With r2SCAN+rVV10, we obtain for monoclinic C12H12Cl2GaN [P2_1] an electron density of states mass of 6.3 m_e, an effective density of conduction states at 300 K of 4e+20 per cm³, a distance to the next conduction band of 0.00 eV, a hole mass of 40 m_e, a hole density of states mass of 19 m_e and an effective density of valence states at 300 K of 2.1e+21 per cm³.

Calculations on Tl2CeO2F2 [I4/mmm] with DFT-r2SCAN yield an electron density of states mass of 41 m_e, an effective density of conduction states at 300 K of 6.5e+21 per cm³, a distance to the next conduction band of 0.13 eV, a hole mass of 0.99 m_e, a hole density of states mass of 1.4 m_e and an effective density of valence states at 300 K of 4.1e+19 per cm³.

With DFT-r2SCAN, we obtain for tetragonal FeGa2Se4 [P-42m] an electron density of states mass of 0.41 m_e, an effective density of conduction states at 300 K of 6.6e+18 per cm³, a distance to the next conduction band of its spin of 0.47 eV, a hole mass of 2.4 m_e, a hole density of states mass of 2.1 m_e and an effective density of valence states at 300 K of 7.9e+19 per cm³.

Calculations on monoclinic Tl2InPuCl8 [P2/m] with r2SCAN+rVV10 yield an electron density of states mass of 9.5 m_e, an effective density of conduction states at 300 K of 7.4e+20 per cm³, a distance to the next conduction band of its spin of 0.11 eV, a distance to the conduction bottom of the other spin of 0.62 eV, a hole density of states mass of 19 m_e and an effective density of valence states at 300 K of 2.1e+21 per cm³.

Calculations on orthorhombic AuP [Imma] with DFT-r2SCAN yield an electron density of states mass of 0.38 m_e, an effective density of conduction states at 300 K of 6e+18 per cm³, a distance to the next conduction band of 1.94 eV, a hole mass of 0.36 m_e, a hole density of states mass of 1.0 m_e and an effective density of valence states at 300 K of 2.5e+19 per cm³.

Calculations on monoclinic RbK2GeF8 [P2/m] with DFT-r2SCAN yield an electron density of states mass of 21 m_e, an effective density of conduction states at 300 K of 2.3e+21 per cm³, a distance to the next conduction band of its spin of 4.40 eV, a hole density of states mass of 24 m_e, an effective density of valence states at 300 K of 2.9e+21 per cm³ and a distance to the next valence band of its spin of 0.05 eV.

Calculations on trigonal SrPbTeO6 [P-31c] with DFT-r2SCAN yield an electron density of states mass of 0.46 m_e, an effective density of conduction states at 300 K of 7.9e+18 per cm³, a distance to the next conduction band of 0.57 eV, a hole mass of 6.7 m_e, a hole density of states mass of 9.4 m_e and an effective density of valence states at 300 K of 7.2e+20 per cm³.

With DFT-r2SCAN, we obtain for cubic ordered Sn0.5Ge0.5F3 [Fm-3m] an electron density of states mass of 1.4 m_e, an effective density of conduction states at 300 K of 4e+19 per cm³, a distance to the next conduction band of 2.32 eV, a hole mass of 1.5 m_e, a hole density of states mass of 8.6 m_e and an effective density of valence states at 300 K of 6.4e+20 per cm³.

With r2SCAN+rVV10, we obtain for C22H10Br2F4 [P-1] an electron density of states mass of 7.5 m_e, an effective density of conduction states at 300 K of 5.2e+20 per cm³, a distance to the next conduction band of 0.14 eV, a hole mass of 14 m_e, a hole density of states mass of 12 m_e and an effective density of valence states at 300 K of 1e+21 per cm³.

Calculations on monoclinic Ba6Bi2AsN [P2_1/c] with r2SCAN+rVV10 yield an electron density of states mass of 0.29 m_e, an effective density of conduction states at 300 K of 3.8e+18 per cm³, a distance to the next conduction band of 0.03 eV, a hole mass of 0.98 m_e, a hole density of states mass of 1.6 m_e and an effective density of valence states at 300 K of 5.1e+19 per cm³.

With r2SCAN+U, we obtain for orthorhombic MgNiTiO(PO4)2 [Pnma] an electron density of states mass of 15 m_e, an effective density of conduction states at 300 K of 1.4e+21 per cm³, a distance to the next conduction band of its spin of 0.00 eV, a distance to the conduction bottom of the other spin of 0.02 eV, a hole mass of 5.5 m_e and a hole density of states mass of 4.9 m_e.

Calculations on monoclinic SrCaMnGaO5 [C2] with r2SCAN+U yield an electron density of states mass of 1.6 m_e, an effective density of conduction states at 300 K of 5.1e+19 per cm³, a distance to the next conduction band of its spin of 2.09 eV, a distance to the conduction bottom of the other spin of 0.00 eV, a hole mass of 3.1 m_e and a hole density of states mass of 2.4 m_e.

Calculations on tetragonal Sr2Sc2O5 [P4/mmm] with DFT-r2SCAN yield an electron density of states mass of 0.78 m_e, an effective density of conduction states at 300 K of 1.7e+19 per cm³, a distance to the next conduction band of 2.68 eV, a hole mass of 1.3 m_e, a hole density of states mass of 2.4 m_e and an effective density of valence states at 300 K of 9.1e+19 per cm³.

Calculations on monoclinic Rb2Th(SH)2S2 [C2/m] with r2SCAN+rVV10 yield an electron density of states mass of 1.7 m_e, an effective density of conduction states at 300 K of 5.5e+19 per cm³, a distance to the next conduction band of 0.80 eV, a hole mass of 2.0 m_e, a hole density of states mass of 3.8 m_e and an effective density of valence states at 300 K of 1.8e+20 per cm³.

Calculations on BaSr2Po3 [P-3m1] with r2SCAN+rVV10 yield an electron density of states mass of 0.92 m_e, an effective density of conduction states at 300 K of 2.2e+19 per cm³, a distance to the next conduction band of 1.25 eV, a hole mass of 0.60 m_e, a hole density of states mass of 0.85 m_e and an effective density of valence states at 300 K of 2e+19 per cm³.

With DFT-r2SCAN, we obtain for rhombohedral LiGdSeS [R3m] an electron density of states mass of 1.3 m_e, an effective density of conduction states at 300 K of 3.8e+19 per cm³, a distance to the next conduction band of its spin of 0.00 eV, a hole mass of 1.0 m_e, a hole density of states mass of 2.6 m_e and an effective density of valence states at 300 K of 1e+20 per cm³.

With r2SCAN+rVV10, we obtain for C16H18Cu3N2O18P4 [P-1] an electron density of states mass of 14 m_e, an effective density of conduction states at 300 K of 1.3e+21 per cm³, a distance to the next conduction band of its spin of 0.16 eV, a hole density of states mass of 19 m_e, an effective density of valence states at 300 K of 2.1e+21 per cm³ and a distance to the next valence band of its spin of 0.00 eV.

With r2SCAN+rVV10, we obtain for orthorhombic CsTl2SrCl5 [Immm] an electron density of states mass of 4.6 m_e, an effective density of conduction states at 300 K of 2.5e+20 per cm³, a distance to the next conduction band of 0.04 eV, a hole mass of 1.2 m_e, a hole density of states mass of 1.8 m_e and an effective density of valence states at 300 K of 6.3e+19 per cm³.

With DFT-r2SCAN, we obtain for monoclinic ThTi2O6 [C2/m] an electron density of states mass of 3.9 m_e, an effective density of conduction states at 300 K of 1.9e+20 per cm³, a distance to the next conduction band of 0.27 eV, a hole mass of 1.5 m_e, a hole density of states mass of 4.3 m_e and an effective density of valence states at 300 K of 2.2e+20 per cm³.

Calculations on monoclinic Tl2PuGeSe4 [P2/m] with r2SCAN+rVV10 yield an electron density of states mass of 9.1 m_e, an effective density of conduction states at 300 K of 6.9e+20 per cm³, a distance to the next conduction band of its spin of 0.01 eV, a hole mass of 0.58 m_e, a hole density of states mass of 0.95 m_e and an effective density of valence states at 300 K of 2.3e+19 per cm³.

Calculations on orthorhombic YVO3 [Imma] with r2SCAN+U yield an electron density of states mass of 4.0 m_e, an effective density of conduction states at 300 K of 2e+20 per cm³, a distance to the next conduction band of its spin of 0.30 eV, a hole mass of 7.0 m_e, a hole density of states mass of 11 m_e and an effective density of valence states at 300 K of 8.6e+20 per cm³.

With DFT-r2SCAN, we obtain for trigonal Tl4V2O7 [P-3m1] an electron density of states mass of 3.7 m_e, an effective density of conduction states at 300 K of 1.8e+20 per cm³, a distance to the next conduction band of 0.00 eV, a hole mass of 0.70 m_e, a hole density of states mass of 0.71 m_e and an effective density of valence states at 300 K of 1.5e+19 per cm³.

Calculations on hexagonal NaBa4Ru3O12 [P6_3mc] with DFT-r2SCAN yield an electron density of states mass of 7.4 m_e, an effective density of conduction states at 300 K of 5.1e+20 per cm³, a distance to the next conduction band of its spin of 0.05 eV, a hole mass of 19 m_e, a hole density of states mass of 21 m_e and an effective density of valence states at 300 K of 2.4e+21 per cm³.

With r2SCAN+U+rVV10, we obtain for trigonal LiTlMnCl6 [P312] an electron density of states mass of 0.43 m_e, an effective density of conduction states at 300 K of 7e+18 per cm³, a distance to the next conduction band of its spin of 0.88 eV, a hole mass of 5.4 m_e, a hole density of states mass of 8.3 m_e and an effective density of valence states at 300 K of 5.9e+20 per cm³.

With DFT-r2SCAN, we obtain for rhombohedral AcAl3(BO3)4 [R32] an electron density of states mass of 2.2 m_e, an effective density of conduction states at 300 K of 8.2e+19 per cm³, a distance to the next conduction band of 0.74 eV, a hole mass of 1.4 m_e, a hole density of states mass of 1.4 m_e and an effective density of valence states at 300 K of 4.1e+19 per cm³.

Calculations on orthorhombic TaAsPCl13 [Cmc2_1] with r2SCAN+rVV10 yield an electron density of states mass of 14 m_e, an effective density of conduction states at 300 K of 1.3e+21 per cm³, a distance to the next conduction band of 0.00 eV, a hole mass of 6.4 m_e, a hole density of states mass of 6.9 m_e and an effective density of valence states at 300 K of 4.5e+20 per cm³.

With r2SCAN+rVV10, we obtain for trigonal RbNaTeBr6 [P312] an electron density of states mass of 2.5 m_e, an effective density of conduction states at 300 K of 1e+20 per cm³, a distance to the next conduction band of 0.18 eV, a hole mass of 13 m_e, a hole density of states mass of 16 m_e and an effective density of valence states at 300 K of 1.7e+21 per cm³.

With DFT-r2SCAN, we obtain for triclinic CuSeF6 [P-1] an electron density of states mass of 4.2 m_e, an effective density of conduction states at 300 K of 2.2e+20 per cm³, a distance to the next conduction band of its spin of 2.70 eV, a hole mass of 1.4 m_e, a hole density of states mass of 1.8 m_e and an effective density of valence states at 300 K of 5.8e+19 per cm³.

Calculations on CuMgF6 [R-3] with DFT-r2SCAN yield an electron density of states mass of 26 m_e, an effective density of conduction states at 300 K of 3.4e+21 per cm³, a distance to the next conduction band of its spin of 0.61 eV, a hole density of states mass of 30 m_e, an effective density of valence states at 300 K of 4.1e+21 per cm³ and a distance to the next valence band of its spin of 0.09 eV.

With r2SCAN+U+rVV10, we obtain for Rb3W2Cl9 [P63/mmc] an electron density of states mass of 4.4 m_e, an effective density of conduction states at 300 K of 2.3e+20 per cm³, a distance to the next conduction band of its spin of 0.00 eV, a hole mass of 4.0 m_e, a hole density of states mass of 7.1 m_e and an effective density of valence states at 300 K of 4.8e+20 per cm³.

Calculations on tetragonal Ba4Bi2O [I4mm] with r2SCAN+rVV10 yield an electron density of states mass of 0.28 m_e, an effective density of conduction states at 300 K of 3.8e+18 per cm³, a distance to the next conduction band of 0.28 eV, a hole mass of 0.32 m_e, a hole density of states mass of 0.85 m_e and an effective density of valence states at 300 K of 2e+19 per cm³.

With DFT-r2SCAN, we obtain for baddeleyite-type NbON [P21/c] an electron density of states mass of 1.3 m_e, an effective density of conduction states at 300 K of 3.6e+19 per cm³, a distance to the next conduction band of 0.33 eV, a hole mass of 1.5 m_e, a hole density of states mass of 3.1 m_e and an effective density of valence states at 300 K of 1.4e+20 per cm³.